Simulation summary

CoLaC2 (Amm2); r2SCAN meta-GGA; formation energy per atom: -0.28 eV/atom
VAgCaO4 (P21/m); r2SCAN meta-GGA; formation energy per atom: -2.32 eV/atom
PbScO(BO3) (Pnma); r²SCAN+U+rVV10; formation energy per atom: -2.76 eV/atom
cesium oxide (Cs2O) (P42/mnm); r2SCAN meta-GGA; formation energy per atom: -1.04 eV/atom [measured: Cs2O (hexagonal, R-3m): formation enthalpy = -346 kJ/mol (298 K)]
Zr2Sr3Se7 (I4/mmm); PET-OMat-S (machine-learned potential); formation energy per atom: -1.55 eV/atom
Sc2BiO3F3 (P31m); r²SCAN+rVV10; formation energy per atom: -3.37 eV/atom
SnBa2OS3 (Immm); MACE-MPA-0 (machine-learned potential); formation energy per atom: -1.59 eV/atom
Np3MgK4O12 (Im-3m); r2SCAN meta-GGA; formation energy per atom: -2.83 eV/atom
KTl(BH4)2 (R-3m); r2SCAN meta-GGA; formation energy per atom: -0.27 eV/atom
ZnAgY4 (P4/mmm); r2SCAN meta-GGA; formation energy per atom: -0.21 eV/atom
Ta3VRh2 (Fmm2); r2SCAN meta-GGA; formation energy per atom: -0.24 eV/atom
Hf4PtN3 (P63/mmc), no spin; r2SCAN meta-GGA; formation energy per atom: -1.61 eV/atom